First-principles data

According to DFT-r2SCAN, In3 Pd1 (space group Cmcm) has a shortest Pd–In bond length of 2.78 Å.

According to DFT-r2SCAN, Al2 Ga1 (space group Pnma) has a shortest Ga–Al bond length of 2.80 Å.

According to DFT-r2SCAN, Ge5 La8 Se1 (space group I-4) has a shortest La–Ge bond length of 3.05 Å and a shortest La–Se bond length of 3.10 Å.

At the DFT-r2SCAN level, skutterudite Co2Ge3S3 shows a shortest Co–S bond length of 2.23 Å and a shortest Co–Ge bond length of 2.29 Å.

According to DFT-r2SCAN, Al1 Cu2 Ni1 Sc4 (space group R-3m) has a shortest Sc–Ni bond length of 2.64 Å, a shortest Sc–Cu bond length of 2.72 Å and a shortest Sc–Al bond length of 2.88 Å.

According to DFT-r2SCAN, C4 Co1 Sc3 (space group Immm) has a dNN(C–C) of 1.45 Å, a shortest Co–C bond length of 2.06 Å and a shortest Sc–C bond length of 2.36 Å.

At the r2SCAN+rVV10 level, LiHgI3 (space group Cmc21) shows a shortest Hg–I bond length of 2.72 Å and a shortest Li–I bond length of 2.92 Å.

According to r2SCAN+rVV10, Pu1 S4 Sr1 Tl2 (space group P2/m) has a shortest Pu–S bond length of 2.66 Å, a shortest Sr–S bond length of 2.94 Å and a shortest Tl–S bond length of 3.13 Å.

At the r2SCAN+rVV10 level, C4H9NO3 (space group P212121) shows a shortest H–O bond length of 0.98 Å, a shortest H–N bond length of 1.04 Å, a shortest C–H bond length of 1.09 Å and a shortest C–O bond length of 1.26 Å.

According to DFT-r2SCAN, Ag15 Ba2 Ga2 (space group R-3m) has a dNN(Ga–Ga) of 2.55 Å, a dNN(Ag–Ag) of 2.80 Å and a shortest Ba–Ag bond length of 3.44 Å.

According to DFT-r2SCAN, Co4 Hf3 Zn1 (space group R-3m) has a shortest Hf–Co bond length of 2.59 Å and a shortest Co–Zn bond length of 2.68 Å.

At the r2SCAN+rVV10 level, MoSeS (molybdenum sulfide selenide) (space group P-6m2) shows a shortest Mo–S bond length of 2.42 Å and a shortest Mo–Se bond length of 2.51 Å.

At the r2SCAN+rVV10 level, C14H16CuN2O6 (space group P-1) shows a shortest H–O bond length of 1.01 Å, a shortest H–C bond length of 1.08 Å, a shortest C–O bond length of 1.26 Å, a shortest N–C bond length of 1.34 Å and a shortest N–Cu bond length of 1.97 Å.

According to r2SCAN+U, LiFe(PO4)(OH) (space group P-1) has a shortest H–O bond length of 0.98 Å, a shortest P–O bond length of 1.53 Å, a shortest Fe–O bond length of 1.96 Å and a shortest Li–O bond length of 1.98 Å.

At the r2SCAN+rVV10 level, Cu1 La1 Sb2 (space group P4/nmm) shows a shortest Cu–Sb bond length of 2.65 Å, a dNN(Sb–Sb) of 3.09 Å and a shortest La–Sb bond length of 3.28 Å.

At the r2SCAN+rVV10 level, Cl6 Li1 Np1 Rb1 (space group P-31c) shows a shortest Li–Cl bond length of 2.57 Å, a shortest Np–Cl bond length of 2.61 Å and a shortest Rb–Cl bond length of 3.24 Å.

According to DFT-r2SCAN, Mg2PtO4 (space group Imma) has a shortest Mg–O bond length of 1.94 Å and a shortest Pt–O bond length of 2.03 Å.

According to DFT-r2SCAN, Co1 Cr1 Fe1 Si1 (space group F-43m) has a shortest Cr–Co bond length of 2.41 Å, a shortest Cr–Fe bond length of 2.41 Å and a shortest Fe–Si bond length of 2.41 Å.

At the r2SCAN+rVV10 level, C14H22O4 (space group P21) shows a shortest C–H bond length of 1.09 Å and a shortest C–O bond length of 1.40 Å.

According to DFT-r2SCAN, Sb1 Ti3 (space group Pmmn) has a dNN(Ti–Ti) of 2.81 Å and a shortest Ti–Sb bond length of 2.85 Å.

According to r2SCAN+rVV10, Ac2GeI2 (space group R-3m) has a shortest Ac–Ge bond length of 3.19 Å and a shortest Ac–I bond length of 3.42 Å.

According to DFT-r2SCAN, Al1 As2 Ba1 Li1 (space group C2/m) has a shortest Al–As bond length of 2.45 Å, a shortest Li–As bond length of 2.51 Å and a shortest Ba–As bond length of 3.24 Å.

According to r2SCAN+rVV10, Cl6 Se2 Tl1 (space group C2/c) has a shortest Se–Cl bond length of 2.22 Å and a shortest Tl–Cl bond length of 3.07 Å.

According to r2SCAN+U, Ce1 F4 Na1 (space group I41/amd) has a shortest Ce–F bond length of 2.40 Å and a shortest Na–F bond length of 2.46 Å.